Calculated properties

With rVV10, we obtain for a free-standing 2D crystal of ZrSn2PtSe8 in C2 (1 layer) a cleavage energy of 0.4 J m-2. Calculations on a sheet of LaH2I in R-3m (2 layers) with SevenNet-0+D3(BJ) (machine-learned potential) yield a cleavage energy of 0.2 J m-2. Calculations on a free-standing 2D crystal of InNbO3 in R-3 (4 layers) with rVV10 yield a cleavage energy of 0.4 J m-2. With r2SCAN+D3(BJ)-ATM, we obtain for a free-standing 2D crystal of ordered GaTe0.25Se0.25S0.5 in Pm (3 layers) a cleavage energy of 0.2 J m-2. With r2SCAN+rVV10, we obtain for a sheet of HfTiS4 in C2/m (4 layers) a cleavage energy of 0.3 J m-2. Calculations on a free-standing 2D crystal of ordered SnS0.5Se1.5 in Cm (1 layer) with rVV10 yield a cleavage energy of 0.4 J m-2. Calculations on a free-standing 2D crystal of CuTeSeCl in P21/c (1 layer) with rVV10 yield a cleavage energy of 0.4 J m-2. With rVV10, we obtain for a sheet of HfSbSe4 in C2/m (4 layers) a cleavage energy of 0.4 J m-2. Calculations on a free-standing 2D crystal of SrMg2I6 in C2/m (1 layer) with HSE06+D3 yield a cleavage energy of 0.1 J m-2.